{"compound": "Zr4Au3In", "space_group": "P4/mmm", "method": "r2SCAN", "Im ε_inter at ħω = 3 eV": 11, "Im ε_inter at ħω = 5 eV": 9.3}
{"compound": "Fe2LaO7Sr2", "space_group": "I4/mmm", "method": "r2SCAN+U", "Im ε_inter at ħω = 0.5 eV": 3.5, "Im ε_inter at ħω = 0.75 eV": 3.0, "Im ε_inter at ħω = 1 eV": 3.7, "Im ε_inter at ħω = 1.25 eV": 4.0, "Im ε_inter at ħω = 1.5 eV": 2.1, "Im ε_inter at ħω = 2 eV": 0.66}
{"compound": "Ag3HfSc4", "space_group": "P4/mmm", "method": "r2SCAN", "Im ε_inter at ħω = 3 eV": 9.0, "Im ε_inter at ħω = 5 eV": 5.9}
{"compound": "Hf5PdSn3", "space_group": "P6_3/mcm", "method": "r2SCAN", "Im ε_inter at ħω = 3 eV": 13, "Im ε_inter at ħω = 5 eV": 12}
{"compound": "Ti3Sn", "space_group": "Pm-3m", "method": "r2SCAN", "Im ε_inter at ħω = 3 eV": 10, "Im ε_inter at ħω = 5 eV": 6.7}
{"compound": "MoRhZr6", "space_group": "I4/mmm", "method": "r2SCAN", "Im ε_inter at ħω = 0.5 eV": 117, "Im ε_inter at ħω = 0.75 eV": 66, "Im ε_inter at ħω = 1 eV": 43, "Im ε_inter at ħω = 1.25 eV": 26, "Im ε_inter at ħω = 1.5 eV": 25, "Im ε_inter at ħω = 2 eV": 26}
{"compound": "AlRuSc", "space_group": "I4mm", "method": "r2SCAN", "Im ε_inter at ħω = 0.5 eV": 1.8, "Im ε_inter at ħω = 0.75 eV": 11, "Im ε_inter at ħω = 1 eV": 24, "Im ε_inter at ħω = 1.25 eV": 35, "Im ε_inter at ħω = 1.5 eV": 29, "Im ε_inter at ħω = 2 eV": 20}
{"compound": "Ca3Ga5", "space_group": "Cmcm", "method": "r2SCAN", "Im ε_inter at ħω = 0.5 eV": 27, "Im ε_inter at ħω = 0.75 eV": 23, "Im ε_inter at ħω = 1 eV": 24, "Im ε_inter at ħω = 1.25 eV": 24, "Im ε_inter at ħω = 1.5 eV": 26, "Im ε_inter at ħω = 2 eV": 27}